Simulation summary

Calculations on the Ti–vacancy complex (TiHf–VHf) in baddeleyite-type HfO₂ with r2SCAN meta-GGA (remark: Ti_Hf–v_Hf(-4) may not be converged; Ti_Hf–v_Hf can rearrange into a lower defect) yield a lowest total energy found for defects 4.54 Å apart minus that of the nearest pair in the -4 charge state of 0.53 eV.
With r2SCAN meta-GGA, we obtain for the Si–Zn complex (SiGa–ZnGa) in β-Ga₂O₃ [No. 12] a lowest total energy found for defects 4.34 Å apart minus that of the nearest pair in the 0 charge state of 0.30 eV.
With r2SCAN meta-GGA, we obtain for Ge on Zr's site next to a vacancy of O in monoclinic ZrO2 [P21/c] a lowest total energy found for defects 4.91 Å apart minus that of the nearest pair in the +2 charge state of 0.65 eV and a lowest total energy found for defects 5.02 Å apart minus that of the nearest pair in the +2 charge state of 0.73 eV.
With r2SCAN meta-GGA, we obtain for the Li–Mg complex (LiAl–MgAl) in aluminum nitride AlN a lowest total energy found for defects 4.37 Å apart minus that of the nearest pair in the -3 charge state of -0.47 eV.
With r2SCAN meta-GGA, we obtain for C on Si's site next to P on Ge's site in zinc-blende SiGe [F-43m] (an ordered alloy) (remark: C_Si–P_Ge(+1) can rearrange into a lower defect) a lowest total energy found for defects 4.6 Å apart minus that of the nearest pair in the +1 charge state of -0.51 eV.
With r2SCAN meta-GGA, we obtain for the F–N complex (FO–NO) in C-type Sc₂O₃ a lowest total energy found for defects 3.64 Å apart minus that of the nearest pair in the 0 charge state of 0.07 eV, a lowest total energy found for defects 3.99 Å apart minus that of the nearest pair in the 0 charge state of 0.02 eV, a lowest total energy found for defects 4.2 Å apart minus that of the nearest pair in the 0 charge state of 0.02 eV, a lowest total energy found for defects 4.24 Å apart minus that of the nearest pair in the 0 charge state of -0.01 eV, a lowest total energy found for defects 4.34 Å apart minus that of the nearest pair in the 0 charge state of 0.12 eV and a lowest total energy found for defects 4.48 Å apart minus that of the nearest pair in the 0 charge state of 0.15 eV.
With r2SCAN meta-GGA, we obtain for the In–S complex (InGa–SN) in gallium nitride GaN a lowest total energy found for defects 3.23 Å apart minus that of the nearest pair in the +1 charge state of -0.40 eV, a lowest total energy found for defects 3.73 Å apart minus that of the nearest pair in the +1 charge state of -0.28 eV, a lowest total energy found for defects 3.74 Å apart minus that of the nearest pair in the +1 charge state of -0.24 eV and a lowest total energy found for defects 4.54 Å apart minus that of the nearest pair in the +1 charge state of -0.17 eV.
With r2SCAN meta-GGA, we obtain for the Al–C complex (AlGe–CGe) in Ge a lowest total energy found for defects 4.01 Å apart minus that of the nearest pair in the -1 charge state of 0.60 eV, a lowest total energy found for defects 4.71 Å apart minus that of the nearest pair in the -1 charge state of 0.68 eV and a lowest total energy found for defects 5.68 Å apart minus that of the nearest pair in the -1 charge state of 0.65 eV.